{"formula": "Ga3Pd2Mg2", "sg": "C2/m", "xc": "r2SCAN+SOC", "conventional cell volume (Z = 2) [Å³]": 237.3}
{"formula": "HgMoF6", "sg": "P63/mmc", "xc": "vdW-DF2", "conventional cell volume (16 atoms) [Å³]": 303.0}
{"formula": "Al5P3As2", "sg": "R3m", "xc": "PBEsol", "conventional cell volume (hexagonal axes) [Å³]": 642.5, "number of formula units Z": 3}
{"formula": "SnMgO3", "sg": "Cm", "xc": "PBE", "conventional cell volume [Å³]": 244.7, "number of atoms in the cell": 20, "volume per atom [Å³]": 12.23}
{"formula": "Ti6MoIn", "sg": "R-3m", "xc": "r2SCAN", "conventional cell volume (hexagonal axes) [Å³]": 423.6, "number of formula units Z": 3, "volume per atom [Å³]": 17.65}
{"formula": "Ga3PtY3Si2", "sg": "P-62m", "xc": "r2SCAN", "conventional cell volume [Å³]": 173.5, "number of formula units Z": 1}
{"formula": "SnNb3S8", "sg": "Imm2", "xc": "PBE+D3(BJ)", "conventional cell volume [Å³]": 473.0, "number of formula units Z": 2}
{"formula": "BeCd4S5", "sg": "I-4", "xc": "HSE06", "conventional cell volume (Z = 2) [Å³]": 453.6, "volume per atom [Å³]": 22.68}
{"formula": "Ti2PSe2", "sg": "C2/m", "xc": "vdW-DF3-opt1", "conventional cell volume [Å³]": 186.0, "number of formula units Z": 2, "volume per atom [Å³]": 18.60}
{"formula": "HfSrF6", "sg": "R-3m", "xc": "SevenNet-0 (machine-learned potential)", "conventional cell volume (hexagonal axes) [Å³]": 350.5, "number of atoms in the cell": 24}
{"formula": "D023-Ga3Zr", "xc": "r2SCAN", "conventional cell volume [Å³]": 272.6, "number of formula units Z": 4}
{"formula": "PbFeHf", "sg": "Pnma", "xc": "PBEsol", "conventional cell volume (Z = 4) [Å³]": 218.0}